First-principles data

tetragonal RbBa$_{4}$O$_{4}$ (space group P4/nmm, no. 129) by r2SCAN → ρ 4.85 g/cm³, formation energy ΔE$_{cp}$ relative to the most competing phases 67 meV atom⁻¹, atomisation energy per atom 4.64 eV per atom
orthorhombic Sr$_{2}$ZnO$_{3}$ (space group Immm, no. 71) by PBEsol → ρ 5.45 g/cm³, formation energy ΔE$_{cp}$ relative to the most competing phases 81 meV atom⁻¹
trigonal Li$_{4}$Ho$_{3}$ScTe$_{8}$ (space group P3m1, no. 156) by r2SCAN+rVV10 → ρ 5.51 g/cm³, formation energy ΔE$_{cp}$ relative to the most competing phases 38 meV atom⁻¹
amorphous Si86Na14 oxide by r2SCAN+rVV10 (remark: a learned potential made the glass) → mass density 2.287 g/cm³, Young modulus 61.150 GPa, mean coordination of the cations 4.148, mean bond distance 1.757 Å, formation energy per atom -2.913 eV per atom
triclinic Sc$_{4}$LaBi$_{3}$O$_{12}$ (space group P1, no. 1) by PBEsol → ρ 7.033 g/cm³, average nearest-neighbor distance 2.104 Å, unit-cell edge length a 5.702 Å, b-axis lattice constant 5.705 Å, c lattice constant 9.995 Å, mean interatomic distance between bismuth and its 4 nearest neighbouring atoms 2.287 Å
tetragonal ZrCd$_{2}$ (space group I4/mmm, no. 139) by PBEsol → ρ 8.57 g/cm³, formation energy ΔE$_{cp}$ relative to the most competing phases -6 meV atom⁻¹, electronic density of states at the Fermi level N(E$_{F}$) 0.61 per eV per atom
orthorhombic BiMg$_{2}$O$_{2}$(AsO$_{4}$) (space group Cmcm, no. 63) by r2SCAN → ρ 5.46 g/cm³, formation energy ΔE$_{cp}$ relative to the most competing phases 13 meV atom⁻¹, atomisation energy per atom 4.62 eV per atom
trigonal CuGeSbI$_{3}$ (space group P$\bar{3}$m1, no. 164) by r2SCAN → ρ 5.14 g/cm³, formation energy ΔE$_{cp}$ relative to the most competing phases 46 meV atom⁻¹, atomisation energy per atom 2.56 eV per atom
monoclinic Al$_{2}$Te$_{2}$Se (space group Cc, no. 9) by r2SCAN+rVV10 → ρ 4.31 g/cm³, formation energy ΔE$_{cp}$ relative to the most competing phases 20 meV atom⁻¹, atomisation energy per atom 3.70 eV per atom
tetragonal Cu$_{2}$BeSiTe$_{4}$ (space group I$\bar{4}$, no. 82) by r2SCAN → ρ 5.59 g/cm³, formation energy ΔE$_{cp}$ relative to the most competing phases 8 meV atom⁻¹, atomisation energy per atom 3.37 eV per atom
cubic Ti$_{6}$NiAl (space group Pm$\bar{3}$, no. 200) by r2SCAN → ρ 4.931 g/cm³, average nearest-neighbor distance 2.510 Å, unit-cell edge length a 5.008 Å, avg. NN distance at the Ti site (14 neighbors) 2.910 Å
Sr4CaO5 (space group C2/m) by r2SCAN → ρ 4.74 g/cm³, formation energy ΔE$_{cp}$ relative to the most competing phases 19 meV atom⁻¹, atomisation energy per atom 5.35 eV per atom
γ-In$_{2}$Se$_{3}$ by r2SCAN+rVV10 → ρ 5.35 g/cm³, formation energy ΔE$_{cp}$ relative to the most competing phases -21 meV atom⁻¹, atomisation energy per atom 3.34 eV per atom [measured: In2Se3 (hexagonal): density = 5.8 g/cm³ (298 K); In2Se3 (phase not stated): cohesive energy = 3.05 eV per atom (heats of formation)]
a-Fe0.55B0.2Co0.2Ta0.05 by r2SCAN (remark: a learned potential made the glass) → mass density 8.36 g/cm³
hexagonal LuYO$_{3}$ (space group P6$_{3}$/mmc, no. 194) by r2SCAN → ρ 7.08 g/cm³, formation energy ΔE$_{cp}$ relative to the most competing phases 75 meV atom⁻¹, atomisation energy per atom 7.18 eV per atom
monoclinic FeIn$_{2}$SiSe$_{6}$ (space group C2, no. 5) by r2SCAN+rVV10 → ρ 4.80 g/cm³, formation energy ΔE$_{cp}$ relative to the most competing phases 26 meV atom⁻¹, atomisation energy per atom 3.67 eV per atom
cubic Mg$_{3}$Pd$_{4}$Sb (space group Im$\bar{3}$m, no. 229) by OFR2 → ρ 8.04 g/cm³, electronic density of states at the Fermi level N(E$_{F}$) 0.37 per eV per atom
YV6Sn4 (space group R-3m) by r2SCAN → ρ 7.28 g/cm³
amorphous GeSeS (atomic ratio Ge:Se:S = 39:33:28) by r2SCAN+rVV10 (remark: a learned potential made the glass) → mass density 3.856 g/cm³, Young modulus 22.049 GPa, mean coordination 2.737, mean bond distance 2.338 Å, formation energy per atom -0.216 eV per atom
tetragonal SrPt$_{2}$SbAs (space group P4/nmm, no. 129) by r2SCAN → ρ 10.3 g/cm³
triclinic Cu$_{3}$Ta$_{2}$O$_{8}$ (space group P$\bar{1}$, no. 2) by r2SCAN → ρ 7.53 g/cm³, formation energy ΔE$_{cp}$ relative to the most competing phases 39 meV atom⁻¹, atomisation energy per atom 5.85 eV per atom
amorphous Si70Sr24Al6 oxynitride with 68% N by r2SCAN+rVV10 (remark: a learned potential made the glass) → mass density 3.32 g/cm³
orthorhombic NiPd$_{2}$ (space group Immm, no. 71) by r2SCAN → ρ 10.99 g/cm³
orthorhombic Rb$_{2}$PdCr$_{2}$Te$_{2}$Se$_{2}$ (space group Fmm2, no. 42) by r2SCAN+rVV10 → ρ 5.03 g/cm³, formation energy ΔE$_{cp}$ relative to the most competing phases 92 meV atom⁻¹, atomisation energy per atom 3.44 eV per atom